Task: estimate the HSE result for orthorhombic Cs3CuSn4 (Pmmn).
Answer: calculated band gap 1.11 eV

Q: What does r2SCAN with spin–orbit coupling give for orthorhombic C8H6N2O4 (C2221)?
A: The valence spin splitting is 0.00 meV and the conduction spin splitting is 0.00 meV.

Task: estimate the r²SCAN result for cubic CaV2O4 (Fd-3m).
Answer: density 4.075 g/cm³, mean distance to the nearest neighbour 2.061 Å, lattice constant a 8.756 Å and mean distance from the V site to its 6 nearest neighbours 2.043 Å

Task: estimate the r²SCAN result for trigonal Sr3GaTi2O9 (P-3m1).
Answer: unscreened plasma energy of free electrons 1.86 eV, lowest plasmon 1.03 eV, width of clear window above plasmon 2.61 eV, sunlight absorbed by an opaque piece 82 %, daylight through a 10 nm film 96 % and width of hyperbolic range 0.00 eV

Task: estimate the r2SCAN+U result for Ba6Ni5O15 (R32).
Answer: electron density of states mass 6.4 m_e, effective density of conduction states at 300 K 4e+20 per cm³, distance to the next conduction band of its spin 0.00 eV, distance to the conduction bottom of the other spin 0.00 eV, hole mass 21 m_e and hole density of states mass 16 m_e

Q: What does RPA+ on r2SCAN's orbitals give for interstitial Ta (Ta_i) diffusion in monoclinic HfO2 (q = +2, unpaired electrons: 1) (remark: this method missed its lab check)?
A: The migration barrier (along [1 0 1]) is 2.74 eV.

Task: estimate the r2SCAN shifted to the HSE06 gap result for monoclinic Ba2Cu2ZrS5 (C2/m).
Answer: refractive index at 589 nm (at 11° from a) 2.64, refractive index at 589 nm (along b) 2.93 and refractive index at 589 nm (at 15° from c) 3.19

Task: estimate the r²SCAN result for orthorhombic Ag10PtAu (Fmmm) (-1.5% biaxial strain in the (100) plane).
Answer: lowest optical phonon at the zone centre (negative if imaginary) 45.89 cm⁻¹

Task: estimate the r2SCAN+rVV10 result for VB(010) (Cmcm) covered by W5Si3(100) (I4/mcm).
Answer: work of separation 4.18 J/m², shortest distance across 2.15 Å and contact potential 0.45 eV

Task: estimate the r²SCAN result for L12 TaRh3.
Answer: mean on site force constant (Ta) 172 N/m and mean on site force constant (Rh) 207 N/m

Task: estimate the r²SCAN result for interstitial C in a-Sc2O3 (mean over sites) (remark: the same calculation in HSE06 failed its lab check; a learned potential made the glass).
Answer: transition level above valence band (-2/-3) 3.60 eV, transition level above valence band (-3/-4) 2.94 eV, transition level above valence band (+4/+2) 2.10 eV, transition level above valence band (+2/0) 2.72 eV, transition level above valence band (+1/-1) 2.63 eV and transition level above valence band (0/-2) 2.80 eV

Task: estimate the HSE result for a (1 0 1)-oriented surface of monoclinic ZrS3 (P21/m) (outermost layer S, subsurface S and ZrS, from the bulk band edges).
Answer: surface ionization energy 6.40 eV

Task: estimate the r²SCAN result for orthorhombic Y2CuN (Cmcm).
Answer: field gradient Vzz (Cu) -6.98 ×10²¹ V/m², field gradient's asymmetry (Cu) 0.87, quadrupole coupling size (Cu) 37.1 MHz, highest NQR line (Cu) 20.8 MHz, field gradient Vzz (N) -1.05 ×10²¹ V/m² and field gradient's asymmetry (N) 0.20

Q: What does r²SCAN give for tetragonal La4AgZn3 (P4/mmm)?
A: The magnetisation is 0.021 T and the spin polarisation at Fermi level is -2 %.

Task: estimate the r²SCAN result for orthorhombic Ti2Pd5Au (Pbam).
Answer: states at Fermi level with spin-orbit coupling 0.80 per eV per atom

Task: estimate the HSE result for BaAl2Se4 (I422).
Answer: calculated band gap 4.14 eV

Q: What does r²SCAN give for monoclinic MgZnCl4 (P2/m)?
A: The formation energy is -1.75 eV/atom.

Task: estimate the r²SCAN result for Na2LiRhH4 (Cmcm).
Answer: magnetic moment 0.00 μB/atom

Q: What does r²SCAN give for the (10-1) surface of Sr3BiO6 (P21/c) (ending in O over O and O)?
A: The surface energy is 0.45 J/m2.

Q: What does r²SCAN give for triclinic K4BeO3 (P-1)?
A: The energy above hull is 0.0 meV/atom, the cohesive energy is 3.68 eV/atom and the density is 2.51 g/cm³.

Q: What does r2SCAN+rVV10 with dielectric-dependent hybrid r2SCAN band edges give for InGaSb2(001) (P-4m2) [zincblende (100)] on AgInTe2(001) (I-42d), coincidence cell 4 (remark: not checked against measurements)?
A: The valence offset (film less substrate) is 0.33 eV and the conduction offset (film less substrate) is -0.54 eV.

Task: estimate the r²SCAN result for the junction between (11-20)-oriented Sc3Si5 and (001)-oriented Si (remark: an idealized interface; this method failed its lab check).
Answer: electron barrier 0.06 eV and hole barrier 0.71 eV

Task: estimate the r²SCAN result for MgAgIn2 (R-3m).
Answer: formation energy -0.06 eV/atom

Q: What does r²SCAN give for the 237Np Mössbauer spectrum of CeBiNpN2 (I4mm)?
A: The isomer shift against NpAl2 (Np) is -12 mm/s.

Task: estimate the r²SCAN result for orthorhombic Gd2Ir3Ge5 (Ibam).
Answer: sizes of spin moments (with spin-orbit coupling, Gd) 7.03 μB

Q: What does r²SCAN give for YNi2Sn2 (P4/nmm)?
A: The nearest neighbours (Ni–Sn) is 2.46 Å and the nearest neighbours (Y–Ni) is 3.23 Å.

Q: What does GGA-PBEsol give for delafossite CuGaO2 (R-3m) (+1% biaxial strain in the (10-10) plane, other dimensions held)?
A: The lowest optical phonon at the zone centre (negative if imaginary) is 130.4 cm⁻¹.

Task: estimate the r2SCAN+rVV10 shifted to the HSE06 gap result for C12H22Br2 (C2/c).
Answer: refractive index at 589 nm (along b) 1.68, refractive index at 589 nm (at 18° from c) 1.71 and refractive index at 589 nm (at 22° from a) 1.99

Q: What does HSE give for Sr2GeO4 (P21/c)?
A: The formation energy is -2.62 eV/atom.

Task: estimate the HSE result for GdCuI (C2/m).
Answer: calculated band gap 0.00 eV

Task: estimate the r²SCAN result for La4PdS7 (C2/m).
Answer: mean Bader charge (La) 1.93 e, mean Bader charge (Pd) 0.34 e and mean Bader charge (S) -1.15 e

Q: What does r²SCAN give for trigonal Cs3NaW2O8 (P-3m1)?
A: The energy above hull is 7 meV/atom, the cohesive energy is 5.35 eV/atom, the density is 5.27 g/cm³ and the formation energy with spin-orbit coupling is -2.354 eV/atom.